Simulation summary

HSE06 + SOC predicts that negative charge carriers (e⁻) in palladium tetrafluoride [Fdd2] (remark: The electrons are so heavy that they may hop rather than move in bands, which the calculation assumes) has a peak thermoelectric power factor per relaxation time at 300 K of 19 ×10¹⁰ W/(m K² s), a peak thermoelectric power factor per relaxation time at 600 K of 23 ×10¹⁰ W/(m K² s) and a peak thermoelectric power factor per relaxation time at 900 K of 23 ×10¹⁰ W/(m K² s).
HSE06 + SOC predicts that free holes in Ba3Mg2Sb4 [C2/m] has a peak thermoelectric power factor per relaxation time at 300 K of 4.1 ×10¹⁰ W/(m K² s).
HSE06 + SOC predicts that negative charge carriers (e⁻) in BaY2Si3O10 [P21/m] has a peak thermoelectric power factor per relaxation time at 300 K of 2.7 ×10¹⁰ W/(m K² s), a peak thermoelectric power factor per relaxation time at 600 K of 7.9 ×10¹⁰ W/(m K² s) and a peak thermoelectric power factor per relaxation time at 900 K of 13 ×10¹⁰ W/(m K² s).
r2SCAN + SOC predicts that free holes in Al2SbAs [P-4m2] (remark: The undoped crystal's own electrons and holes change the coefficient by 10 μV/K or more up to 10¹⁸ per cm³ at 900 K, and the second set's often at heavier doping and lower temperature too. Those values hang on the gap, and on giving electrons and holes the same relaxation time. r2SCAN usually makes a gap too narrow. HSE06 gives these bands a gap of 1.14 eV) has a peak τ-scaled power factor σS²/τ at 300 K under the constraint abs(S) ≥ 100 μV K⁻¹ of 6.1 ×10¹⁰ W/(m K² s) and a peak τ-scaled power factor σS²/τ at 600 K under the constraint abs(S) ≥ 100 μV K⁻¹ of 24 ×10¹⁰ W/(m K² s).
r2SCAN + SOC gives negative charge carriers (e⁻) in Ba2UO2(PO4)2 [P-1] (remark: The electrons are so heavy that they may hop rather than move in bands, which the calculation assumes) a peak thermoelectric power factor per relaxation time at 300 K of 0.24 ×10¹⁰ W/(m K² s), a peak thermoelectric power factor per relaxation time at 600 K of 0.13 ×10¹⁰ W/(m K² s) and a peak thermoelectric power factor per relaxation time at 900 K of 0.094 ×10¹⁰ W/(m K² s).
r2SCAN + SOC gives electrons in PdSb2S4 [P21/c] (remark: The undoped crystal's own electrons and holes change the coefficient by 10 μV/K or more up to 10¹⁹ per cm³ at 900 K, and the second set's often at heavier doping and lower temperature too. Those values hang on the gap, and on giving electrons and holes the same relaxation time. r2SCAN usually makes a gap too narrow. HSE06 gives these bands a gap of 1.40 eV) a peak thermoelectric power factor per relaxation time at 300 K of 20 ×10¹⁰ W/(m K² s), a peak thermoelectric power factor per relaxation time at 600 K of 47 ×10¹⁰ W/(m K² s) and a peak thermoelectric power factor per relaxation time at 900 K of 62 ×10¹⁰ W/(m K² s).
HSE06 + SOC gives negative charge carriers (e⁻) in AgInGeSe4 [I-4] a peak thermoelectric power factor per relaxation time at 300 K of 1.6 ×10¹⁰ W/(m K² s), a peak thermoelectric power factor per relaxation time at 600 K of 4.2 ×10¹⁰ W/(m K² s) and a peak thermoelectric power factor per relaxation time at 900 K of 7.5 ×10¹⁰ W/(m K² s).
r2SCAN + SOC predicts that free holes in double perovskite LiLa2NbO6 has a peak thermoelectric power factor per relaxation time at 300 K of 20 ×10¹⁰ W/(m K² s), a peak thermoelectric power factor per relaxation time at 600 K of 19 ×10¹⁰ W/(m K² s) and a peak thermoelectric power factor per relaxation time at 900 K of 19 ×10¹⁰ W/(m K² s).
HSE06 + SOC gives negative charge carriers (e⁻) in MgSb2Te4 [R-3m] a peak τ-scaled power factor σS²/τ at 300 K under the constraint abs(S) ≥ 100 μV K⁻¹ of 2.6 ×10¹⁰ W/(m K² s).
r2SCAN + SOC gives holes in BaBiO2I [Cmcm] a peak thermoelectric power factor per relaxation time at 300 K of 8.2 ×10¹⁰ W/(m K² s), a peak thermoelectric power factor per relaxation time at 600 K of 14 ×10¹⁰ W/(m K² s) and a peak thermoelectric power factor per relaxation time at 900 K of 23 ×10¹⁰ W/(m K² s).
r2SCAN + SOC gives negative charge carriers (e⁻) in melilite-type Ca2ZnSi2O7 a peak thermoelectric power factor per relaxation time at 300 K of 2.9 ×10¹⁰ W/(m K² s), a peak thermoelectric power factor per relaxation time at 600 K of 7.9 ×10¹⁰ W/(m K² s) and a peak thermoelectric power factor per relaxation time at 900 K of 14 ×10¹⁰ W/(m K² s).
HSE06 + SOC gives holes in α-NaFeO2-type SrHfN2 [R-3m] a peak τ-scaled power factor σS²/τ at 300 K under the constraint abs(S) ≥ 100 μV K⁻¹ of 4.5 ×10¹⁰ W/(m K² s) and a peak τ-scaled power factor σS²/τ at 600 K under the constraint abs(S) ≥ 100 μV K⁻¹ of 21 ×10¹⁰ W/(m K² s).
r2SCAN + SOC gives holes in Ba3SiO [Pnma] (remark: The undoped crystal's own electrons and holes change the coefficient by 10 μV/K or more up to 10¹⁹ per cm³ at 600 K and up to 10²⁰ at 900 K, and the second set's often at heavier doping and lower temperature too. Those values, of which some even have their sign reversed, hang on the gap, and on giving electrons and holes the same relaxation time. r2SCAN usually makes a gap too narrow. HSE06 gives these bands a gap of 0.60 eV) a peak thermoelectric power factor per relaxation time at 300 K of 15 ×10¹⁰ W/(m K² s), a peak thermoelectric power factor per relaxation time at 600 K of 39 ×10¹⁰ W/(m K² s) and a peak thermoelectric power factor per relaxation time at 900 K of 55 ×10¹⁰ W/(m K² s).
HSE06 + SOC predicts that free holes in irarsite (IrAsS) [P213] has a peak thermoelectric power factor per relaxation time at 300 K of 17 ×10¹⁰ W/(m K² s), a peak thermoelectric power factor per relaxation time at 600 K of 51 ×10¹⁰ W/(m K² s) and a peak thermoelectric power factor per relaxation time at 900 K of 78 ×10¹⁰ W/(m K² s).
HSE06 + SOC gives holes in CdZn7Se8 [F-43m] a peak thermoelectric power factor per relaxation time at 300 K of 7.1 ×10¹⁰ W/(m K² s), a peak thermoelectric power factor per relaxation time at 600 K of 23 ×10¹⁰ W/(m K² s) and a peak thermoelectric power factor per relaxation time at 900 K of 41 ×10¹⁰ W/(m K² s).
HSE06 + SOC predicts that free holes in cesium hydrogen selenate [P21/c] (remark: The holes are so heavy that they may hop rather than move in bands, which the calculation assumes) has a peak thermoelectric power factor per relaxation time at 300 K of 3.6 ×10¹⁰ W/(m K² s), a peak thermoelectric power factor per relaxation time at 600 K of 3.5 ×10¹⁰ W/(m K² s) and a peak thermoelectric power factor per relaxation time at 900 K of 3.0 ×10¹⁰ W/(m K² s).